DFT results

## Sn$_{2}$NiTi$_{6}$ (P$\bar{6}$2m)
r²SCAN results
unit cell volume: 158.5 Å³
number of atoms in the cell: 9
volume per atom: 17.61 Å³

## PoCl (C2/m)
DFT-LDA results
remark: doubtful: it relaxed to a cell whose proportions differ from the given one's by over 8%
unit cell volume: 445.8 Å³
number of atoms in the cell: 16

## Ni (Fm-3m)
GGA-PBEsol results
unit cell volume: 41.54 Å³
number of atoms in the cell: 4

## PuBa$_{2}$NaO$_{6}$ (Fm$\bar{3}$m)
r²SCAN results
unit cell volume (40 atoms): 618.8 Å³

## Nd$_{2}$Te$_{5}$ (Cmcm)
r2SCAN+rVV10 results
unit cell volume: 869.4 Å³
number of atoms in the cell: 28

## IrCeNaH$_{6}$ (F$\bar{4}$3m)
r²SCAN results
unit cell volume (Z = 4): 393.5 Å³

## CsZr8W60Bi8 (P4/mmm)
r2SCAN+rVV10 results
unit cell volume (77 atoms): 1493 Å³
volume per atom: 19.39 Å³

## L21 InAu$_{2}$Lu
SevenNet-l3i5 (machine-learned potential) results
unit cell volume (16 atoms): 332.3 Å³

## La3Co4Ge4 (I-43m)
r²SCAN results
unit cell volume (22 atoms): 412.3 Å³

## NiCsO$_{2}$ (C2/m)
r2SCAN+U results
unit cell volume (16 atoms): 350.6 Å³
volume per atom: 21.91 Å³

## Ag$_{2}$CsI$_{2}$Br (Cmcm)
r²SCAN results
unit cell volume: 956.0 Å³
number of formula units Z: 4

## W$_{3}$Pb$_{4}$Sr$_{11}$N$_{12}$ (R3)
r2SCAN+rVV10 results
unit cell volume (hexagonal axes): 1975 Å³
number of atoms in the cell: 90

## Mn$_{4}$NbTi (F$\bar{4}$3m)
r²SCAN results
remark: doubtful
unit cell volume (24 atoms): 322.5 Å³

## GaInSTe (Ima2)
PBE0 results
unit cell volume: 451.6 Å³
number of formula units Z: 4

## YAgZrS4 (Imma)
r²SCAN results
unit cell volume: 662.5 Å³
number of formula units Z: 4

## ZnPb$_{2}$Se$_{2}$Te (Immm)
PET-OMat-S (machine-learned potential) results
unit cell volume (12 atoms): 333.7 Å³

## GaK$_{3}$O$_{3}$ (C2/m)
r²SCAN results
unit cell volume: 495.6 Å³
number of atoms in the cell: 28

## TiVAl2 (I4/mmm)
HISS results
unit cell volume (8 atoms): 119.0 Å³

## AlMnRuZr (F$\bar{4}$3m)
DFT-LDA results
unit cell volume: 228.9 Å³
number of atoms in the cell: 16

## OsHf$_{6}$Te$_{2}$ (P$\bar{6}$2m)
r²SCAN results
unit cell volume (9 atoms): 188.8 Å³
volume per atom: 20.98 Å³

## Ni$_{13}$Nd$_{3}$B$_{2}$ (P6/mmm)
MS2 results
unit cell volume: 229.5 Å³
number of formula units Z: 1

## C13H17N3O4 (P-1)
r2SCAN+rVV10 results
unit cell volume: 626.8 Å³
number of atoms in the cell: 74

## Ag$_{3}$PSe$_{4}$ (Pmn2$_{1}$)
HSE results
unit cell volume: 404.8 Å³
number of atoms in the cell: 16

## Ag$_{3}$AuSr$_{4}$ (Pmm2)
vdW-DF2 results
unit cell volume: 260.7 Å³
number of formula units Z: 1